Computed values

Co$_{3}$Ni$_{4}$W (#139) was studied in EAM (force field), where its unit cell volume equals 183.3 Å³, its number of formula units Z equals 2 and its volume per atom equals 11.46 Å³. Within MACE-MPA-0 (machine-learned potential), Hf$_{2}$P$_{3}$Si (#115) is found to have a unit cell volume (6 atoms) of 99.17 Å³. CuO (P42/mmc) was studied in WC, where its unit cell volume (4 atoms) equals 42.65 Å³ and its volume per atom equals 10.66 Å³. Within r²SCAN, L21 Pd$_{2}$SnZr is found to have a unit cell volume (Z = 4) of 286.9 Å³. Within r2SCAN+rVV10, PdRh2Se4 (Fd-3m) is found to have a unit cell volume of 1110 Å³ and a number of formula units Z of 8. IrRu (#187) was studied in PBEsol, where its unit cell volume equals 27.35 Å³ and its number of formula units Z equals 1. Within PET-OMat-S (machine-learned potential), LaNi4In6 (I-42m) is found to have a unit cell volume of 440.4 Å³, a number of formula units Z of 2 and a volume per atom of 20.02 Å³. Rh$_{4}$Si$_{2}$Zn (#139) was studied in r²SCAN, where its unit cell volume equals 181.7 Å³ and its number of atoms in the cell equals 14. Within PBE, AsIn$_{6}$P$_{4}$Sb (#8) is found to have a unit cell volume (Z = 2) of 684.7 Å³. OSrTeZn (#186) was studied in vdW-DF2, where its unit cell volume equals 204.7 Å³ and its number of atoms in the cell equals 8. O$_{8}$Si$_{3}$Ti (#156) was studied in HSE06, where its unit cell volume (12 atoms) equals 221.8 Å³. BaBeGe$_{2}$S$_{6}$ (#5) was studied in r2SCANh, where its unit cell volume equals 455.6 Å³ and its number of formula units Z equals 2. Ga$_{2}$Pt$_{3}$ (#194) was studied in r²SCAN, where its unit cell volume (Z = 4) equals 334.4 Å³. PdFe (Pm-3m) was studied in r2SCAN+rVV10 (remark: not the ground state), where its unit cell volume (2 atoms) equals 27.82 Å³. Mg2CdS3 (P-3m1) was studied in r²SCAN, where its unit cell volume equals 221.9 Å³ and its number of atoms in the cell equals 12. Within r²SCAN, Ta5Mo4Rh (P4/mmm) is found to have a unit cell volume of 165.2 Å³, a number of atoms in the cell of 10 and a volume per atom of 16.52 Å³. Within PBEsol, Ir$_{2}$MnTe$_{6}$ (#12) is found to have a unit cell volume of 417.3 Å³ and a number of formula units Z of 2. CaMoZr$_{2}$ (#123) was studied in r²SCAN, where its unit cell volume equals 101.5 Å³ and its number of formula units Z equals 1. CdSe$_{5}$Zn$_{4}$ (#82) was studied in r2SCAN+rVV10, where its unit cell volume equals 470.0 Å³ and its number of formula units Z equals 2. zincblende cadmium telluride (#216) was studied in PET-OMAD-S (machine-learned potential), where its unit cell volume equals 274.1 Å³ and its number of atoms in the cell equals 8. Within MACE-MPA-0 (machine-learned potential), AuC$_{2}$InMn$_{6}$ (#123) is found to have a unit cell volume (10 atoms) of 126.1 Å³. Na11Ni4Ga2Al (P-4m2) was studied in r2SCAN+rVV10, where its unit cell volume equals 986.0 Å³ and its number of formula units Z equals 2. Within PBE, BrIInK (#123) is found to have a unit cell volume of 165.4 Å³ and a number of formula units Z of 1. Hg$_{2}$STe (#156) was studied in HSE06, where its unit cell volume equals 244.9 Å³, its number of atoms in the cell equals 8 and its volume per atom equals 30.61 Å³. Within RPBE, Ag$_{7}$Li (#225) is found to have a unit cell volume of 586.4 Å³ and a number of atoms in the cell of 32. Within HISS, LaMn$_{2}$ (#227) (remark: not the ground state; doubtful) is found to have a unit cell volume (24 atoms) of 646.6 Å³ and a volume per atom of 26.94 Å³. Bi$_{2}$Ni$_{3}$Sn$_{2}$ (#8) was studied in r²SCAN, where its unit cell volume equals 270.8 Å³ and its number of atoms in the cell equals 14. Within MACE-MPA-0 (machine-learned potential), Co$_{4}$Nb$_{3}$Si$_{4}$Ti (#6) is found to have a unit cell volume (Z = 1) of 179.3 Å³. Al$_{3}$As$_{2}$BiGaP (#8) was studied in PET-OMAD-S (machine-learned potential), where its unit cell volume (Z = 2) equals 386.4 Å³. indium monotelluride (#140) was studied in LDA, where its unit cell volume (16 atoms) equals 481.1 Å³. Within HSE06, Be$_{2}$Cd$_{3}$Se$_{5}$ (#160) is found to have a unit cell volume (hexagonal axes) of 719.6 Å³ and a number of atoms in the cell of 30. CdCrN$_{4}$OZn$_{3}$ (#1) was studied in r2SCAN+rVV10, where its unit cell volume equals 119.3 Å³ and its number of formula units Z equals 1.